{"formula": "Ba2FeInO5", "sg": "Imma, #74", "xc": "r2SCAN+U", "energy above the ground-state hull [meV atom⁻¹]": 0.0, "crystallographic density Dx [g/cm3]": 6.10}
{"formula": "C6HF5O", "sg": "Cc, #9", "xc": "r2SCAN+D3(BJ)", "shortest O nearest-neighbour distance [angstrom]": 0.968, "longest O–neighbour distance in the first coordination sphere [angstrom]": 0.975}
{"formula": "ordered NaTlAs0.75P0.25", "sg": "P1, #1", "xc": "PET-OMAD-S (machine-learned potential)", "remark": "without LO-TO splitting", "ω_max(Γ) [cm-1]": 229}
{"formula": "YWN3", "sg": "Pm, #6", "case": "300 K", "xc": "r2SCAN meta-GGA", "frequency at 50% cumulative lattice thermal conductivity for 100 nm grains [cm-1]": 97, "frequency at 90% cumulative lattice thermal conductivity for 100 nm grains [cm-1]": 251}
{"formula": "Mo3Mn", "sg": "P4/mmm, #123", "case": "(113) face", "xc": "r2SCAN meta-GGA", "work function [eV]": 4.0}
{"formula": "Hf2ZrSe6", "sg": "C2/m, #12", "case": "conduction electrons", "xc": "HSE06+SOC", "Seebeck coefficient S at T = 900 K and doping concentration 1e+18 cm⁻³ [μV/K]": -312, "Seebeck coefficient S at T = 900 K and doping concentration 1e+19 cm⁻³ [μV/K]": -466, "Seebeck coefficient S at T = 900 K and doping concentration 1e+20 cm⁻³ [μV/K]": -280, "Seebeck coefficient S at T = 900 K and doping concentration 1e+21 cm⁻³ [μV/K]": -108}
{"formula": "Na3AsS3", "sg": "P2_13, #198", "xc": "r2SCAN meta-GGA", "maximum longitudinal piezoelectric modulus e [C m⁻²]": 0.11, "largest longitudinal piezoelectric modulus d [pC/N]": 3.6, "largest piezoelectric shear constant d [pC/N]": 6.2, "hydrostatic charge coefficient dh (absolute value) [pC/N]": 0.0, "maximum longitudinal piezoelectric voltage coefficient g33* [mV m/N]": 40.5, "largest squared electromechanical coupling coefficient for thickness vibration [%]": 0.3}
{"formula": "AuSbF6", "sg": "Fm-3m", "xc": "r2SCAN shifted to the HSE06 gap", "optical absorption coefficient for vertical transitions at a wavelength of 589 nm [per μm]": 0.12, "ideal solar conversion efficiency of a 0.5 micron thick PV cell without phonon-assisted absorption [%]": 15.3}